Formula, Space group, Functional, Reflectance (λ = 450 nm) [%], Reflectance (λ = 550 nm) [%], Reflectance (λ = 633 nm) [%], Reflectance (λ = 650 nm) [%]
monoclinic Y2RhZn3, Cm, r2SCAN, 53, 57, 62, 63
MgPd, P4/mmm, r2SCAN, 52, 63, 69, 71
orthorhombic YSc3Rh, Pmmn, r2SCAN, 42, 50, 53, 52
tetragonal Ti2NbGe, P4/mmm, r2SCAN, 52, 57, 57, 57
tetragonal Ni2RuPt, P4/mmm, r2SCAN, 74, 75, 78, 78
rhombohedral La3YPt8, R3m, r2SCAN, 52, 58, 60, 60
monoclinic IrO2F, Cc, r2SCAN, 26, 36, 38, 40
cubic La4IrZn, F-43m, r2SCAN, 51, 67, 68, 68
orthorhombic TiTaW4, Cmmm, r2SCAN, 52, 55, 57, 58
hexagonal Zr4GeC3, P63/mmc, r2SCAN, 47, 48, 51, 51
triclinic PtCuGa2, P-1, r2SCAN, 55, 61, 63, 63
hexagonal Hf2Ta3Ir, P63/mmc, r2SCAN, 53, 61, 61, 62
ScMgB, P-3m1, r2SCAN, 60, 74, 68, 66
cubic Pd3In, Pm-3m, r2SCAN, 59, 67, 68, 68
tetragonal Y2Al2Ge2C, I4/mmm, r2SCAN, 46, 54, 54, 54
monoclinic YZn11Ge, C2/m, r2SCAN, 71, 71, 70, 69